{"compound": "tetragonal BiTa4HfNa", "space_group": "P4/nmm", "method": "r2SCAN+rVV10", "volume of the unit cell (14 atoms) [Å³]": 303.8}
{"compound": "orthorhombic Zn2Ni2Sr", "space_group": "Fmmm", "method": "DFT-HSE06", "volume of the unit cell [Å³]": 355.8, "number of atoms in the cell": 20}